{"formula": "Tl2HgPaBr6", "sg": "P1", "xc": "r²SCAN+rVV10 shifted to the HSE06 gap", "589 nm refractive index along an indicatrix axis inclined at 24° to a": 1.98, "refractive index (589 nm, 18° from c)": 2.03, "n(589 nm) at 47° from the b axis": 2.07}
{"formula": "KNiF3(100)/GaAs(100) junction", "xc": "r²SCAN+rVV10 with HSE06 band edges", "VBO (KNiF3 − GaAs) [eV]": -2.73, "CBO (KNiF3 − GaAs) [eV]": 2.21}
{"formula": "Zr3Pd12Al", "sg": "P4/mmm", "xc": "r2SCAN", "zirconium 4d density of states at the Fermi energy per eV per zirconium atom": 0.18, "palladium 4d density of states at the Fermi energy per eV per palladium atom": 0.034, "aluminum 3p density of states at the Fermi energy per eV per aluminum atom": 0.19}
{"formula": "Ag2SbSe3", "sg": "Cmc2_1", "case": "Sb-121 Moessbauer spectrometry", "xc": "r²SCAN+rVV10", "chemical isomer shift of antimony with respect to InSb [mm/s]": -3.66, "Sb quadrupole coupling constant [mm/s]": 5.30, "principal EFG component Vzz at the Sb site [×10²¹ V/m²]": -12.1, "antimony electric field gradient (EFG) asymmetry parameter": 0.08}
{"formula": "Ti2Pd5Pt5", "sg": "C2/m", "xc": "r2SCAN", "titanium 3d density of states at the Fermi energy per eV per titanium atom": 0.45, "palladium 4d density of states at the Fermi energy per eV per palladium atom": 0.68, "platinum 5d density of states at the Fermi energy per eV per platinum atom": 0.68}
{"formula": "a-Al2O3 with a crystalline VWN2 overlayer", "xc": "r²SCAN with HSE06 band edges", "remark": "a learned potential made the glass; doubtful", "p-type Schottky barrier [eV]": 4.643}
{"formula": "2Ha-tantalum diselenide", "case": "under +1.12% shear between [1-100] and [0001]", "xc": "rVV10", "frequency of the lowest Γ-point optical mode (negative values denote imaginary frequencies) [cm⁻¹]": 15.85}
{"formula": "Cu4SiSr", "sg": "Cmmm", "xc": "r2SCAN", "reflectance at 450 nm [%]": 46, "reflectance at 550 nm [%]": 58, "reflectance at 633 nm [%]": 64, "reflectance at 650 nm [%]": 67}
{"formula": "BaCu2O7SrTlY", "sg": "Pm", "xc": "r2SCAN", "nearest-neighbour bond length d(Cu–O) [Å]": 1.92, "nearest-neighbour bond length d(Tl–O) [Å]": 2.10, "nearest-neighbour bond length d(Y–O) [Å]": 2.39, "nearest-neighbour bond length d(Sr–O) [Å]": 2.47, "nearest-neighbour bond length d(Ba–O) [Å]": 2.69}
{"formula": "In2BP3O12", "sg": "P63/m", "xc": "r2SCAN", "axial strain εa (%) at a volume strain of 1%": 0.38, "Δc/c (%) per 1% ΔV/V": 0.24}
{"formula": "Fe2Ir", "sg": "C2/m", "case": "(001) slab, film 11.7 angstroms in thickness", "xc": "r²SCAN+rVV10", "surface energy [J m⁻²]": 3.01}
{"formula": "CrMoO6Ti", "sg": "P4_2nm", "case": "temp. 300 K", "xc": "r²SCAN+U", "a-axis lattice thermal conductivity [W/m·K]": 6.4, "LTC along the b-axis [W/m·K]": 6.4, "lattice thermal conductivity along the c axis [W/m·K]": 6.3}
{"formula": "Al3Nb2Ru", "sg": "R-3m", "xc": "PBEsol", "frequency of the lowest Γ-point optical mode (negative values denote imaginary frequencies) [cm⁻¹]": 81.31, "basal-plane ρe-ph at room temperature [μΩ cm]": 48.85, "c-axis resistivity due to electron-phonon scattering at room temperature [μΩ cm]": 48.32, "EPC constant λ": 0.711, "electronic mean free path at room temperature [nm]": 2.805}
{"formula": "TiSiO4", "sg": "F-43m", "case": "holes", "xc": "r²SCAN + SOC", "Seebeck coefficient at 900 K and a carrier concentration of 1e+18 cm⁻³ [uV/K]": 848, "Seebeck coefficient at 900 K and a carrier concentration of 1e+19 cm⁻³ [uV/K]": 650, "Seebeck coefficient at 900 K and a carrier concentration of 1e+20 cm⁻³ [uV/K]": 451, "Seebeck coefficient at 900 K and a carrier concentration of 1e+21 cm⁻³ [uV/K]": 252}
{"formula": "Ag2AuCsS2", "sg": "C2/m", "xc": "r²SCAN+rVV10", "E_hull [meV per atom]": 5, "cohesive energy Ec [eV/atom]": 3.36, "D_calc [g/cm³]": 5.97, "formation energy E_f calculated with spin–orbit coupling (SOC) [eV/atom]": -0.508}
{"formula": "magnesium aluminate spinel", "sg": "Fd-3m", "case": "uniaxially strained by +1.5% along [111], zero transverse strain", "xc": "HSE06", "theoretical Eg^dir [eV]": 7.016, "median optical transition energy [eV]": 14.94, "elastic strain energy [meV per atom]": 2.498, "applied uniaxial stress (σ > 0 for tension) [GPa]": 6.022}